| Crystal | Space group | Case | Theory | Remark | Result |
|---|---|---|---|---|---|
| monoclinic LiBeN | P2_1/c | hole transport | r2SCAN with spin–orbit coupling | - | Seebeck coefficient at 300 K and a carrier concentration of 1e+18 cm⁻³ 663 uV/K; Seebeck coefficient at 300 K and a carrier concentration of 1e+19 cm⁻³ 464 uV/K; Seebeck coefficient at 300 K and a carrier concentration of 1e+20 cm⁻³ 267 uV/K; Seebeck coefficient at 300 K and a carrier concentration of 1e+21 cm⁻³ 86 uV/K |
| La3NS3 | Pnma | electrons | HSE06 with spin–orbit coupling | - | Seebeck coefficient at 300 K and a carrier concentration of 1e+18 cm⁻³ -420 uV/K; Seebeck coefficient at 300 K and a carrier concentration of 1e+19 cm⁻³ -228 uV/K; Seebeck coefficient at 300 K and a carrier concentration of 1e+20 cm⁻³ -84 uV/K |
| tetragonal MgGeN2 | I-42d | electron carriers | r2SCAN with spin–orbit coupling | - | Seebeck coefficient at 300 K and a carrier concentration of 1e+18 cm⁻³ -317 uV/K; Seebeck coefficient at 300 K and a carrier concentration of 1e+19 cm⁻³ -138 uV/K; Seebeck coefficient at 300 K and a carrier concentration of 1e+20 cm⁻³ -37 uV/K |
| trigonal AuAsTeO6 | P-31c | hole transport | r2SCAN with spin–orbit coupling | The undoped crystal's own electrons and holes change the coefficient by 10 μV/K or more up to 10²¹ per cm³ at 300 K, up to 10²¹ at 600 K and up to 10²¹ at 900 K, and the second set's often at heavier doping and lower temperature too. Those values, of which some even have their sign reversed, hang on the overlap, and on giving electrons and holes the same relaxation time. r2SCAN can close a real gap | Seebeck coefficient at 300 K and a carrier concentration of 1e+18 cm⁻³ 19 uV/K; Seebeck coefficient at 300 K and a carrier concentration of 1e+19 cm⁻³ 20 uV/K; Seebeck coefficient at 300 K and a carrier concentration of 1e+20 cm⁻³ 28 uV/K; Seebeck coefficient at 300 K and a carrier concentration of 1e+21 cm⁻³ 66 uV/K |
| CaSnS2 | P21/m | electrons | HSE06 with spin–orbit coupling | - | Seebeck coefficient at 300 K and a carrier concentration of 1e+18 cm⁻³ -315 uV/K; Seebeck coefficient at 300 K and a carrier concentration of 1e+19 cm⁻³ -140 uV/K; Seebeck coefficient at 300 K and a carrier concentration of 1e+20 cm⁻³ -45 uV/K |
| monoclinic Pb2HgO2Cl2 | C2/m | hole transport | HSE06 with spin–orbit coupling | - | Seebeck coefficient at 300 K and a carrier concentration of 1e+18 cm⁻³ 483 uV/K; Seebeck coefficient at 300 K and a carrier concentration of 1e+19 cm⁻³ 289 uV/K; Seebeck coefficient at 300 K and a carrier concentration of 1e+20 cm⁻³ 122 uV/K; Seebeck coefficient at 300 K and a carrier concentration of 1e+21 cm⁻³ 45 uV/K |
| orthorhombic TiNiSi | - | electron carriers | r2SCAN with spin–orbit coupling | The undoped crystal's own electrons and holes change the coefficient by 10 μV/K or more up to 10²⁰ per cm³ at 300 K, up to 10²¹ at 600 K and up to 10²¹ at 900 K, and the second set's often at heavier doping and lower temperature too. Those values hang on the overlap, and on giving electrons and holes the same relaxation time. HSE06 gives these bands no gap | Seebeck coefficient at 300 K and a carrier concentration of 1e+18 cm⁻³ -26 uV/K; Seebeck coefficient at 300 K and a carrier concentration of 1e+19 cm⁻³ -26 uV/K; Seebeck coefficient at 300 K and a carrier concentration of 1e+20 cm⁻³ -30 uV/K; Seebeck coefficient at 300 K and a carrier concentration of 1e+21 cm⁻³ -43 uV/K |
| tetragonal SiTe2 | I-42d | electron carriers | r2SCAN with spin–orbit coupling | The undoped crystal's own electrons and holes change the coefficient by 10 μV/K or more up to 10¹⁸ per cm³ at 900 K, and the second set's often at heavier doping and lower temperature too. Those values hang on the gap, and on giving electrons and holes the same relaxation time. r2SCAN usually makes a gap too narrow. HSE06 gives these bands a gap of 1.35 eV | Seebeck coefficient at 300 K and a carrier concentration of 1e+18 cm⁻³ -455 uV/K; Seebeck coefficient at 300 K and a carrier concentration of 1e+19 cm⁻³ -265 uV/K; Seebeck coefficient at 300 K and a carrier concentration of 1e+20 cm⁻³ -107 uV/K; Seebeck coefficient at 300 K and a carrier concentration of 1e+21 cm⁻³ -26 uV/K |
| tetragonal CaCu4P2 | P4_2/mnm | electron carriers | r2SCAN with spin–orbit coupling | The undoped crystal's own electrons and holes change the coefficient by 10 μV/K or more up to 10²¹ per cm³ at 300 K, up to 10²¹ at 600 K and up to 10²¹ at 900 K, and the second set's often at heavier doping and lower temperature too. Those values hang on the overlap, and on giving electrons and holes the same relaxation time. r2SCAN can close a real gap | Seebeck coefficient at 300 K and a carrier concentration of 1e+18 cm⁻³ -5 uV/K; Seebeck coefficient at 300 K and a carrier concentration of 1e+19 cm⁻³ -5 uV/K; Seebeck coefficient at 300 K and a carrier concentration of 1e+20 cm⁻³ -4 uV/K; Seebeck coefficient at 300 K and a carrier concentration of 1e+21 cm⁻³ -4 uV/K |
| CuZn2GaS4 | I-42m | electrons | r2SCAN with spin–orbit coupling | - | Seebeck coefficient at 300 K and a carrier concentration of 1e+18 cm⁻³ -284 uV/K; Seebeck coefficient at 300 K and a carrier concentration of 1e+19 cm⁻³ -114 uV/K; Seebeck coefficient at 300 K and a carrier concentration of 1e+20 cm⁻³ -31 uV/K |
| orthorhombic NaAl(CO3)(OH)2 | Imma | electron carriers | r2SCAN with spin–orbit coupling | - | Seebeck coefficient at 300 K and a carrier concentration of 1e+18 cm⁻³ -420 uV/K; Seebeck coefficient at 300 K and a carrier concentration of 1e+19 cm⁻³ -228 uV/K; Seebeck coefficient at 300 K and a carrier concentration of 1e+20 cm⁻³ -81 uV/K; Seebeck coefficient at 300 K and a carrier concentration of 1e+21 cm⁻³ -37 uV/K |
| monoclinic Zn2AlAsO6 | C2/c | hole transport | r2SCAN with spin–orbit coupling | - | Seebeck coefficient at 300 K and a carrier concentration of 1e+18 cm⁻³ 776 uV/K; Seebeck coefficient at 300 K and a carrier concentration of 1e+19 cm⁻³ 578 uV/K; Seebeck coefficient at 300 K and a carrier concentration of 1e+20 cm⁻³ 379 uV/K; Seebeck coefficient at 300 K and a carrier concentration of 1e+21 cm⁻³ 181 uV/K |
| Zn2SnSiN4 | I-4 | electrons | r2SCAN with spin–orbit coupling | - | Seebeck coefficient at 300 K and a carrier concentration of 1e+18 cm⁻³ -296 uV/K; Seebeck coefficient at 300 K and a carrier concentration of 1e+19 cm⁻³ -123 uV/K; Seebeck coefficient at 300 K and a carrier concentration of 1e+20 cm⁻³ -33 uV/K |
| ScRhSi2 | Pnma | electrons | HSE06 with spin–orbit coupling | - | Seebeck coefficient at 300 K and a carrier concentration of 1e+18 cm⁻³ 0 uV/K; Seebeck coefficient at 300 K and a carrier concentration of 1e+19 cm⁻³ 0 uV/K; Seebeck coefficient at 300 K and a carrier concentration of 1e+20 cm⁻³ 1 uV/K; Seebeck coefficient at 300 K and a carrier concentration of 1e+21 cm⁻³ 4 uV/K |
| orthorhombic ordered In0.5Ga0.5N | Pmc2_1 | hole transport | HSE06 with spin–orbit coupling | - | Seebeck coefficient at 300 K and a carrier concentration of 1e+18 cm⁻³ 502 uV/K; Seebeck coefficient at 300 K and a carrier concentration of 1e+19 cm⁻³ 308 uV/K; Seebeck coefficient at 300 K and a carrier concentration of 1e+20 cm⁻³ 142 uV/K; Seebeck coefficient at 300 K and a carrier concentration of 1e+21 cm⁻³ 73 uV/K |
| orthorhombic LiGe2N3 | Cmc2_1 | hole transport | HSE06 with spin–orbit coupling | - | Seebeck coefficient at 300 K and a carrier concentration of 1e+18 cm⁻³ 632 uV/K; Seebeck coefficient at 300 K and a carrier concentration of 1e+19 cm⁻³ 436 uV/K; Seebeck coefficient at 300 K and a carrier concentration of 1e+20 cm⁻³ 262 uV/K; Seebeck coefficient at 300 K and a carrier concentration of 1e+21 cm⁻³ 157 uV/K |
| hexagonal SrNb4O11 | P6_322 | electron carriers | HSE06 with spin–orbit coupling | - | Seebeck coefficient at 300 K and a carrier concentration of 1e+18 cm⁻³ -675 uV/K; Seebeck coefficient at 300 K and a carrier concentration of 1e+19 cm⁻³ -478 uV/K; Seebeck coefficient at 300 K and a carrier concentration of 1e+20 cm⁻³ -288 uV/K; Seebeck coefficient at 300 K and a carrier concentration of 1e+21 cm⁻³ -136 uV/K |
| tetragonal Zr2Ni2AlBi | I-42d | hole transport | HSE06 with spin–orbit coupling | - | Seebeck coefficient at 300 K and a carrier concentration of 1e+18 cm⁻³ 657 uV/K; Seebeck coefficient at 300 K and a carrier concentration of 1e+19 cm⁻³ 460 uV/K; Seebeck coefficient at 300 K and a carrier concentration of 1e+20 cm⁻³ 269 uV/K; Seebeck coefficient at 300 K and a carrier concentration of 1e+21 cm⁻³ 116 uV/K |
| rhombohedral MgS | R3m | hole transport | r2SCAN with spin–orbit coupling | - | Seebeck coefficient at 300 K and a carrier concentration of 1e+18 cm⁻³ 571 uV/K; Seebeck coefficient at 300 K and a carrier concentration of 1e+19 cm⁻³ 375 uV/K; Seebeck coefficient at 300 K and a carrier concentration of 1e+20 cm⁻³ 195 uV/K; Seebeck coefficient at 300 K and a carrier concentration of 1e+21 cm⁻³ 89 uV/K |
| cubic Cs2ZrCl6 | Fm-3m | electron carriers | HSE06 with spin–orbit coupling | - | Seebeck coefficient at 300 K and a carrier concentration of 1e+18 cm⁻³ -742 uV/K; Seebeck coefficient at 300 K and a carrier concentration of 1e+19 cm⁻³ -544 uV/K; Seebeck coefficient at 300 K and a carrier concentration of 1e+20 cm⁻³ -345 uV/K; Seebeck coefficient at 300 K and a carrier concentration of 1e+21 cm⁻³ -147 uV/K |
| monoclinic Rb2GeS3 | C2/m | electron carriers | HSE06 with spin–orbit coupling | - | Seebeck coefficient at 300 K and a carrier concentration of 1e+18 cm⁻³ -515 uV/K; Seebeck coefficient at 300 K and a carrier concentration of 1e+19 cm⁻³ -319 uV/K; Seebeck coefficient at 300 K and a carrier concentration of 1e+20 cm⁻³ -142 uV/K; Seebeck coefficient at 300 K and a carrier concentration of 1e+21 cm⁻³ -38 uV/K |
| tetragonal BeZnSn2As4 | I-4 | hole transport | r2SCAN with spin–orbit coupling | The undoped crystal's own electrons and holes change the coefficient by 10 μV/K or more up to 10¹⁸ per cm³ at 900 K, and the second set's often at heavier doping and lower temperature too. Those values hang on the gap, and on giving electrons and holes the same relaxation time. r2SCAN usually makes a gap too narrow. HSE06 gives these bands a gap of 1.09 eV | Seebeck coefficient at 300 K and a carrier concentration of 1e+18 cm⁻³ 398 uV/K; Seebeck coefficient at 300 K and a carrier concentration of 1e+19 cm⁻³ 227 uV/K; Seebeck coefficient at 300 K and a carrier concentration of 1e+20 cm⁻³ 98 uV/K; Seebeck coefficient at 300 K and a carrier concentration of 1e+21 cm⁻³ 38 uV/K |
| monoclinic Zn(IO3)2 | P2_1 | hole transport | r2SCAN with spin–orbit coupling | - | Seebeck coefficient at 300 K and a carrier concentration of 1e+18 cm⁻³ 725 uV/K; Seebeck coefficient at 300 K and a carrier concentration of 1e+19 cm⁻³ 527 uV/K; Seebeck coefficient at 300 K and a carrier concentration of 1e+20 cm⁻³ 329 uV/K; Seebeck coefficient at 300 K and a carrier concentration of 1e+21 cm⁻³ 135 uV/K |
| cubic TiCoRuAl | F-43m | electron carriers | HSE06 with spin–orbit coupling | - | Seebeck coefficient at 300 K and a carrier concentration of 1e+18 cm⁻³ -666 uV/K; Seebeck coefficient at 300 K and a carrier concentration of 1e+19 cm⁻³ -467 uV/K; Seebeck coefficient at 300 K and a carrier concentration of 1e+20 cm⁻³ -270 uV/K; Seebeck coefficient at 300 K and a carrier concentration of 1e+21 cm⁻³ -89 uV/K |